Simulation summary

AuCl2Cs3 (I4/mmm) by WC (remark: doubtful: it includes the strain energy of another functional's geometry) -> heat of formation -1.39 eV/atom
Al4CuY2Zn3 (P-4m2) by DFT-r2SCAN -> heat of formation -0.43 eV/atom
BaCuIrNi (R3m) by r²SCAN+rVV10 -> heat of formation -0.09 eV/atom
GaMn4Sn (Cmmm) by SevenNet-l3i5 (machine-learned potential) (remark: doubtful: it relaxed to a cell whose proportions differ from the given one's by over 8%) -> heat of formation 0.05 eV/atom
S6Ti2W (P-31m) by DFT-r2SCAN -> heat of formation -1.08 eV/atom
Ag6SSe2 (P4_2/mnm) by DFT-r2SCAN -> heat of formation -0.04 eV/atom
Sc3As2S (P-3m1) by DFT-r2SCAN -> heat of formation -1.79 eV/atom
B6BeMg (Imma) by r²SCAN+rVV10 -> heat of formation 0.05 eV/atom